Computed values

r²SCAN, harmonic predicts that O10 Rb1 V4 [C2/m, #12] has a ratio of the lowest phonon gap's upper edge to its lower (1 if there is no gap) by r2SCAN of 1.09, a zero-point energy by r2SCAN of 70.0 meV per atom and a vibrational entropy at 298 K by r2SCAN of 308 J/(mol K).
r²SCAN, harmonic gives Cr1 Hf2 N4 [P6_3/mmc, #194] a ratio of the lowest phonon gap's upper edge to its lower (1 if there is no gap) by r2SCAN of 1.04, a zero-point energy by r2SCAN of 66.5 meV per atom and a vibrational entropy at 298 K by r2SCAN of 146.3 J/(mol K).
r²SCAN, harmonic predicts that LaYCu6Ga4Rh4O24 [P23] (element: Y) has a ratio of the lowest phonon gap's upper edge to its lower (1 if there is no gap) by r2SCAN of 1.08, a zero-point energy by r2SCAN of 70.4 meV per atom, a vibrational entropy at 298 K by r2SCAN of 688 J/(mol K), a mean frequency of Y's vibrations by r2SCAN of 128 cm⁻¹, a mean force constant of Y by r2SCAN of 99 N/m and a root-mean-square displacement of Y along one axis at 0 K by r2SCAN of 0.0404 Å.
r²SCAN, harmonic predicts that Be1 Ni2 [I4/mmm, #139] has a ratio of the lowest phonon gap's upper edge to its lower (1 if there is no gap) by r2SCAN of 1.73, a zero-point energy by r2SCAN of 56.5 meV per atom, a vibrational entropy at 298 K by r2SCAN of 63.0 J/(mol K) and a harmonic heat capacity per volume at 298 K by r2SCAN of 3.68 MJ/(m³·K).
r²SCAN, harmonic gives Cd1 Cu1 Ga1 S3 [Cm, #8] a ratio of the lowest phonon gap's upper edge to its lower (1 if there is no gap) by r2SCAN of 1.35, a zero-point energy by r2SCAN of 37.0 meV per atom and a vibrational entropy at 298 K by r2SCAN of 193.8 J/(mol K).
r²SCAN, harmonic predicts that C1 N2 Sc6 [C2/m, #12] (element: Sc) has a ratio of the lowest phonon gap's upper edge to its lower (1 if there is no gap) by r2SCAN of 1.12, a zero-point energy by r2SCAN of 57.0 meV per atom, a vibrational entropy at 298 K by r2SCAN of 179.1 J/(mol K), a mean frequency of Sc's vibrations by r2SCAN of 236 cm⁻¹, a mean force constant of Sc by r2SCAN of 162 N/m and a root-mean-square displacement of Sc along one axis at 0 K by r2SCAN of 0.0423 Å.
r²SCAN, harmonic gives Cu1 Sc1 Te3 Zn1 [C2/m, #12] (element: Cu) a ratio of the lowest phonon gap's upper edge to its lower (1 if there is no gap) by r2SCAN of 1, a zero-point energy by r2SCAN of 23.5 meV per atom, a vibrational entropy at 298 K by r2SCAN of 243.6 J/(mol K), a mean frequency of Cu's vibrations by r2SCAN of 116 cm⁻¹, a mean force constant of Cu by r2SCAN of 57 N/m and a root-mean-square displacement of Cu along one axis at 0 K by r2SCAN of 0.0523 Å.
r²SCAN, harmonic gives CaBeGe [P-6m2] a ratio of the lowest phonon gap's upper edge to its lower (1 if there is no gap) by r2SCAN of 1.48, a zero-point energy by r2SCAN of 46.4 meV per atom and a vibrational entropy at 298 K by r2SCAN of 78.6 J/(mol K).
r²SCAN+rVV10, harmonic gives NF3 (nitrogen(III) fluoride) [P2_13, #198] a ratio of the lowest phonon gap's upper edge to its lower (1 if there is no gap) by r2SCAN of 5.36, a zero-point energy by r2SCAN of 72.6 meV per atom and a vibrational entropy at 298 K by r2SCAN of 133.2 J/(mol K).
r²SCAN, harmonic gives K2BeGeS4 [C2] a ratio of the lowest phonon gap's upper edge to its lower (1 if there is no gap) by r2SCAN of 1.08, a zero-point energy by r2SCAN of 40.5 meV per atom and a vibrational entropy at 298 K by r2SCAN of 260.0 J/(mol K).
r²SCAN+rVV10, harmonic predicts that Ga2Te5 [I4/m] has a ratio of the lowest phonon gap's upper edge to its lower (1 if there is no gap) by r2SCAN of 1.2, a zero-point energy by r2SCAN of 21.6 meV per atom and a vibrational entropy at 298 K by r2SCAN of 304.5 J/(mol K).
r²SCAN+rVV10, harmonic gives Ba8 H1 P5 [I-4, #82] (element: H) a ratio of the lowest phonon gap's upper edge to its lower (1 if there is no gap) by r2SCAN of 1.08, a zero-point energy by r2SCAN of 25.0 meV per atom, a vibrational entropy at 298 K by r2SCAN of 584 J/(mol K), a mean frequency of H's vibrations by r2SCAN of 348 cm⁻¹, a mean force constant of H by r2SCAN of 8 N/m and a root-mean-square displacement of H along one axis at 0 K by r2SCAN of 0.242 Å.